{"formula": "La2Mg3Sn4", "sg": "Cmce, no. 64", "xc": "DFT-r2SCAN", "mean Bader basin volume (La) [Å³]": 25.4, "mean Bader basin volume (Mg) [Å³]": 7.6, "mean Bader basin volume (Sn) [Å³]": 41.5}
{"formula": "RaHg2F8", "sg": "I422, no. 97", "xc": "DFT-r2SCAN", "mean Bader basin volume (Ra) [Å³]": 29.1, "mean Bader basin volume (Hg) [Å³]": 16.9, "mean Bader basin volume (F) [Å³]": 15.8}
{"formula": "CaLa3C", "sg": "P2_1/c, no. 14", "xc": "DFT-r2SCAN", "mean Bader basin volume (Ca) [Å³]": 29.0, "mean Bader basin volume (La) [Å³]": 39.8, "mean Bader basin volume (C) [Å³]": 19.1}
{"formula": "Ac5W2O12", "sg": "P1, no. 1", "xc": "r²SCAN+U", "mean Bader basin volume (Ac) [Å³]": 22.5, "mean Bader basin volume (W) [Å³]": 11.0, "mean Bader basin volume (O) [Å³]": 15.7}
{"formula": "CaFe3Si2O8(OH)", "sg": "P21/c", "xc": "r²SCAN+U", "mean Bader basin volume (Ca) [Å³]": 11.6, "mean Bader basin volume (Fe) [Å³]": 8.8, "mean Bader basin volume (H) [Å³]": 1.5, "mean Bader basin volume (Si) [Å³]": 2.9, "mean Bader basin volume (O) [Å³]": 13.7}
{"formula": "Ta4Mo3", "sg": "C2/m, no. 12", "xc": "DFT-r2SCAN", "mean Bader basin volume (Ta) [Å³]": 16.3, "mean Bader basin volume (Mo) [Å³]": 17.6}
{"formula": "CrNi2Pt3", "sg": "Cmmm, no. 65", "xc": "DFT-r2SCAN", "mean Bader basin volume (Cr) [Å³]": 9.4, "mean Bader basin volume (Ni) [Å³]": 10.2, "mean Bader basin volume (Pt) [Å³]": 17.0}
{"formula": "ZrIrZn", "sg": "Cmcm, no. 63", "xc": "DFT-r2SCAN", "mean Bader basin volume (Zr) [Å³]": 13.5, "mean Bader basin volume (Ir) [Å³]": 24.1, "mean Bader basin volume (Zn) [Å³]": 13.5}
{"formula": "RaY2Si2S8", "sg": "Cc", "xc": "DFT-r2SCAN", "mean Bader basin volume (Ra) [Å³]": 30.5, "mean Bader basin volume (Y) [Å³]": 15.3, "mean Bader basin volume (Si) [Å³]": 5.5, "mean Bader basin volume (S) [Å³]": 30.5}
{"formula": "scheelite-type LiErF4", "xc": "DFT-r2SCAN", "mean Bader basin volume (Li) [Å³]": 3.0, "mean Bader basin volume (Er) [Å³]": 11.7, "mean Bader basin volume (F) [Å³]": 13.6}
{"formula": "CaAg3", "sg": "P63/mmc", "xc": "DFT-r2SCAN", "mean Bader basin volume (Ca) [Å³]": 13.5, "mean Bader basin volume (Ag) [Å³]": 23.2}
{"formula": "Ca2AgGaN", "sg": "P2_1/m, no. 11", "xc": "DFT-r2SCAN", "mean Bader basin volume (Ca) [Å³]": 14.6, "mean Bader basin volume (Ag) [Å³]": 32.9, "mean Bader basin volume (Ga) [Å³]": 18.2, "mean Bader basin volume (N) [Å³]": 18.1}
{"formula": "LiCeBr5", "sg": "C2/c, no. 15", "xc": "r²SCAN+rVV10", "mean Bader basin volume (Li) [Å³]": 4.1, "mean Bader basin volume (Ce) [Å³]": 18.9, "mean Bader basin volume (Br) [Å³]": 41.8}
{"formula": "hanawaltite (Hg7O3Cl2)", "xc": "DFT-r2SCAN", "mean Bader basin volume (Hg) [Å³]": 25.1, "mean Bader basin volume (O) [Å³]": 12.7, "mean Bader basin volume (Cl) [Å³]": 29.4}
{"formula": "InSnBr3", "sg": "R-3, no. 148", "xc": "r²SCAN+rVV10", "mean Bader basin volume (In) [Å³]": 30.7, "mean Bader basin volume (Sn) [Å³]": 28.5, "mean Bader basin volume (Br) [Å³]": 37.5}
{"formula": "8-MnP4", "sg": "C2/c", "xc": "DFT-r2SCAN", "mean Bader basin volume (Mn) [Å³]": 9.9, "mean Bader basin volume (P) [Å³]": 15.6}
{"formula": "Co4Pt5", "sg": "I4/mmm", "xc": "DFT-r2SCAN", "mean Bader basin volume (Co) [Å³]": 10.3, "mean Bader basin volume (Pt) [Å³]": 16.1}
{"formula": "Fe2Pt5Al", "sg": "Pbam, no. 55", "xc": "DFT-r2SCAN", "mean Bader basin volume (Fe) [Å³]": 9.6, "mean Bader basin volume (Pt) [Å³]": 18.3, "mean Bader basin volume (Al) [Å³]": 4.6}
{"formula": "K3NpSb2Se6", "sg": "C2/m", "xc": "r²SCAN+rVV10", "mean Bader basin volume (K) [Å³]": 21.5, "mean Bader basin volume (Np) [Å³]": 22.6, "mean Bader basin volume (Sb) [Å³]": 22.6, "mean Bader basin volume (Se) [Å³]": 36.7}
{"formula": "SrRh2Zn5", "sg": "Immm", "xc": "DFT-r2SCAN", "mean Bader basin volume (Sr) [Å³]": 19.8, "mean Bader basin volume (Rh) [Å³]": 22.2, "mean Bader basin volume (Zn) [Å³]": 16.9}
{"formula": "LaTiAsO", "sg": "P4/nmm, no. 129", "xc": "DFT-r2SCAN", "mean Bader basin volume (La) [Å³]": 20.1, "mean Bader basin volume (Ti) [Å³]": 12.9, "mean Bader basin volume (As) [Å³]": 31.7, "mean Bader basin volume (O) [Å³]": 13.7}
{"formula": "BaSbO3", "sg": "R-3, no. 148", "xc": "DFT-r2SCAN", "mean Bader basin volume (Ba) [Å³]": 22.9, "mean Bader basin volume (Sb) [Å³]": 11.7, "mean Bader basin volume (O) [Å³]": 13.9}
{"formula": "LaPd2Bi2", "sg": "P4/nmm", "xc": "r²SCAN+rVV10", "mean Bader basin volume (La) [Å³]": 24.8, "mean Bader basin volume (Pd) [Å³]": 22.1, "mean Bader basin volume (Bi) [Å³]": 26.8}
{"formula": "FrCu2IBr2", "sg": "P21/m", "xc": "r²SCAN+rVV10", "mean Bader basin volume (Fr) [Å³]": 42.5, "mean Bader basin volume (Cu) [Å³]": 14.2, "mean Bader basin volume (I) [Å³]": 39.0, "mean Bader basin volume (Br) [Å³]": 36.3}